- Ni2TiGa (P6_3/mmc, hexagonal): r²SCAN real part of the dielectric function at 633 nm 13, Im(ε) at 633 nm 29
- MgNi2Ge2 (I4/mmm): r²SCAN real part of the dielectric function at 633 nm -8.4, Im(ε) at 633 nm 13
- LaMgPt2Zn2 (P-3m1, trigonal): r²SCAN real part of the dielectric function at 633 nm -7.8, Im(ε) at 633 nm 21
- Sc5PdCu4 (P4/mmm, tetragonal): r²SCAN real part of the dielectric function at 633 nm -3.5, Im(ε) at 633 nm 6.6
- SrInGe (Pnma, orthorhombic): r²SCAN real part of the dielectric function at 633 nm 7.2, Im(ε) at 633 nm 21
- SrAu2Al (Pnma, orthorhombic): r²SCAN real part of the dielectric function at 633 nm -6.2, Im(ε) at 633 nm 16
- VAlB4 (P6/mmm): r²SCAN real part of the dielectric function at 633 nm 3.4, Im(ε) at 633 nm 22
- Y4CPSe2 (P2/m, monoclinic): r²SCAN real part of the dielectric function at 633 nm 9.2, Im(ε) at 633 nm 4.7